| formula | symmetry | theory | result |
|---|---|---|---|
| SrMgCu | Pnma | DFT-PBE | volume of the unit cell 312.2 Å³; number of formula units Z 4; volume per atom 26.02 Å³ |
| PaOS | P4/nmm | DFT-r2SCAN | volume of the unit cell 99.12 Å³; number of atoms in the cell 6 |
| double perovskite barium yttrium tantalate | Fm-3m, #225 | PET-OMAD-S (machine-learned potential) | volume of the unit cell (40 atoms) 596.9 Å³; volume per atom 14.92 Å³ |
| galena (PbS) | Fm-3m | DFT-PBEsol | volume of the unit cell (Z = 4) 209.2 Å³ |
| PtS4Se2Ta2 | C2/m, #12 | BEEF-vdW | volume of the unit cell (18 atoms) 401.7 Å³ |
| RuPdGe2 | Pmn21 | DFT-PBE | volume of the unit cell (Z = 2) 125.2 Å³ |
| As2BaCa | P-6m2, #187 | optB88-vdW | volume of the unit cell (4 atoms) 126.6 Å³ |
| dicopper antimonide | Fm-3m, #225 | DFT-HSE06 | volume of the unit cell 221.4 Å³; number of atoms in the cell 12 |